V3Ga (vanadium-gallium) (P4/mmm)
functional: DFT-r2SCAN
colour CIELAB (L*): 80
colour CIELAB (a*): 1
colour CIELAB (b*): 1
colour CIELAB (C*): 1

C2CuK (P4_2/mmc)
functional: DFT-r2SCAN
energy of formation: 0.23 eV per atom

AsScSr (P4/nmm)
functional: DFT-r2SCAN
density of states within about 0.4 eV of the Fermi level: 0.798 states/eV per atom

Rh2Pt (I4/mmm), (100) surface, 5.4 Å film
functional: DFT-r2SCAN
remark: doubtful
density of states within about 0.2 eV of the Fermi level: 1.964 states/eV per atom

Pt2P3N (P21), -1.5% uniaxial strain along [010]
functional: DFT-r2SCAN
volume: 14.1 Å³ per atom

Al2CTe (I-42d), evaluated at temperature T = 600 K
functional: DFT-r2SCAN
cubic forces at classical thermal displacements percent of harmonic: 22
four phonon percent of heat carrying phonons scattering: 7
tunnelling percent of conductivity: 3

Y2O2Se (yttrium oxyselenide) (P-3m1), -3% uniaxial deformation along [11-20], cell otherwise fixed
functional: ωB97X
calculated band gap: 7.75 eV

Sr(NH2)2 (I41/amd), holes
functional: HSE06 + SOC
highest power factor over relaxation time (300 K): 41 ×10¹⁰ W/(m K² s)
highest power factor over relaxation time (600 K): 70 ×10¹⁰ W/(m K² s)
highest power factor over relaxation time (900 K): 82 ×10¹⁰ W/(m K² s)